{"compound": "HfCr4Al", "space_group": "F-43m", "method": "DFT-r2SCAN", "reflectance at 450 nm [%]": 53, "reflectance at 550 nm [%]": 54, "reflectance at 633 nm [%]": 53, "reflectance at 650 nm [%]": 53}
{"compound": "Na3Sr7Pt2", "space_group": "Cmmm", "method": "DFT-r2SCAN", "reflectance at 450 nm [%]": 48, "reflectance at 550 nm [%]": 65, "reflectance at 633 nm [%]": 70, "reflectance at 650 nm [%]": 70}
{"compound": "Fe2AlSi", "space_group": "Fm-3m", "method": "DFT-r2SCAN", "reflectance at 450 nm [%]": 43, "reflectance at 550 nm [%]": 49, "reflectance at 633 nm [%]": 46, "reflectance at 650 nm [%]": 45}
{"compound": "CaIrGe3", "space_group": "I4mm", "method": "DFT-r2SCAN", "reflectance at 450 nm [%]": 47, "reflectance at 550 nm [%]": 49, "reflectance at 633 nm [%]": 62, "reflectance at 650 nm [%]": 63}
{"compound": "SrRh3Si7", "space_group": "R-3c", "method": "DFT-r2SCAN", "reflectance at 450 nm [%]": 51, "reflectance at 550 nm [%]": 45, "reflectance at 633 nm [%]": 45, "reflectance at 650 nm [%]": 46}
{"compound": "ScRu4Ge3", "space_group": "I4/mmm", "method": "DFT-r2SCAN", "reflectance at 450 nm [%]": 49, "reflectance at 550 nm [%]": 48, "reflectance at 633 nm [%]": 45, "reflectance at 650 nm [%]": 45}
{"compound": "La4Bi2SbAs", "space_group": "P2/m", "method": "r²SCAN+rVV10", "reflectance at 450 nm [%]": 39, "reflectance at 550 nm [%]": 35, "reflectance at 633 nm [%]": 34, "reflectance at 650 nm [%]": 34}
{"compound": "ZrCo2Al5", "space_group": "I4/mmm, no. 139", "method": "DFT-r2SCAN", "reflectance at 450 nm [%]": 44, "reflectance at 550 nm [%]": 47, "reflectance at 633 nm [%]": 48, "reflectance at 650 nm [%]": 49}
{"compound": "Sr2Au3Al4Si", "space_group": "P-4m2", "method": "DFT-r2SCAN", "reflectance at 450 nm [%]": 53, "reflectance at 550 nm [%]": 53, "reflectance at 633 nm [%]": 60, "reflectance at 650 nm [%]": 60}
{"compound": "Ca2SiN2", "space_group": "Cmce, no. 64", "method": "DFT-r2SCAN", "reflectance at 450 nm [%]": 20, "reflectance at 550 nm [%]": 18, "reflectance at 633 nm [%]": 16, "reflectance at 650 nm [%]": 15}
{"compound": "La8P3Se4S", "space_group": "R-3m", "method": "r²SCAN+rVV10", "reflectance at 450 nm [%]": 25, "reflectance at 550 nm [%]": 16, "reflectance at 633 nm [%]": 8, "reflectance at 650 nm [%]": 7}
{"compound": "GdPdTl", "space_group": "P-62m, no. 189", "method": "DFT-r2SCAN", "reflectance at 450 nm [%]": 50, "reflectance at 550 nm [%]": 49, "reflectance at 633 nm [%]": 53, "reflectance at 650 nm [%]": 54}
{"compound": "Mg2ZrZn6", "space_group": "P6/mmm, no. 191", "method": "DFT-r2SCAN", "reflectance at 450 nm [%]": 58, "reflectance at 550 nm [%]": 63, "reflectance at 633 nm [%]": 70, "reflectance at 650 nm [%]": 70}
{"compound": "MgIn4SnSe8", "space_group": "R3m, no. 160", "method": "r²SCAN+rVV10", "reflectance at 450 nm [%]": 31, "reflectance at 550 nm [%]": 28, "reflectance at 633 nm [%]": 24, "reflectance at 650 nm [%]": 25}
{"compound": "Ca3PdAg8", "space_group": "R3m, no. 160", "method": "DFT-r2SCAN", "reflectance at 450 nm [%]": 62, "reflectance at 550 nm [%]": 68, "reflectance at 633 nm [%]": 74, "reflectance at 650 nm [%]": 76}
{"compound": "InGa3Sn2", "space_group": "Cmmm, no. 65", "method": "DFT-r2SCAN", "reflectance at 450 nm [%]": 89, "reflectance at 550 nm [%]": 88, "reflectance at 633 nm [%]": 88, "reflectance at 650 nm [%]": 88}